When NiIr in P63/mmc, No. 194 is calculated with r²SCAN, the unit-cell volume (4 atoms) is 50.96 Å³.

When SrCaBr4 in Cmmm is calculated with r2SCAN+SOC, the unit-cell volume is 437.5 Å³ and the number of formula units Z is 2.

We ran r2SCAN+U+rVV10 on MnNbCl6 in C2/c, No. 15 and found that its unit-cell volume is 793.9 Å³ and its number of atoms in the cell is 32.

When AgInTe2 in P-4m2 is calculated with PET-MAD-S 1.6 (machine-learned potential), the unit-cell volume is 135.9 Å³ and the number of formula units Z is 1.

We ran r2SCAN+U on Gd2CrTaO7 in Imma and found that its unit-cell volume (44 atoms) is 543.0 Å³.

We ran GGA-PBE on BaCuSn2 in Cmcm and found that its unit-cell volume is 447.4 Å³ and its number of atoms in the cell is 16.

When La2Sc2HfZrPt4 in C222 is calculated with GGA-PBEsol, the unit-cell volume is 447.9 Å³ and the number of formula units Z is 2.

When NbW3Se3S5 in Pm, No. 6 is calculated with rev-vdW-DF2, the unit-cell volume is 233.0 Å³ and the number of atoms in the cell is 12.

We ran optPBE-vdW on TaNbPt4Al6 in I4/mmm, No. 139 and found that its unit-cell volume is 378.4 Å³ and its number of atoms in the cell is 24.

We ran r²SCAN on WC-type molybdenum monocarbide and found that its unit-cell volume (2 atoms) is 20.72 Å³.

We ran r²SCAN on CaCoC2 in Cmcm and found that its unit-cell volume is 200.3 Å³, its number of formula units Z is 4 and its volume per atom is 12.52 Å³.

We ran GGA-PBE on vacancy-ordered double perovskite rubidium hexabromostannate(IV) and found that its unit-cell volume is 1334 Å³ and its number of formula units Z is 4.

When La3NiAu in C2/m, No. 12 is calculated with r²SCAN, the unit-cell volume is 563.8 Å³, the number of atoms in the cell is 20 and the volume per atom is 28.19 Å³.

When antiperovskite Pr3InN in Pm-3m, No. 221 is calculated with r2SCAN+rVV10, the unit-cell volume is 129.6 Å³ and the number of atoms in the cell is 5.

When La4Pd2Zn2BC in I4/mmm, No. 139 is calculated with AM05, the unit-cell volume (Z = 2) is 448.9 Å³ and the volume per atom is 22.45 Å³.

We ran r²SCAN on Pd5AlTe in P4/mmm, No. 123 and found that its unit-cell volume is 117.0 Å³ and its number of atoms in the cell is 7.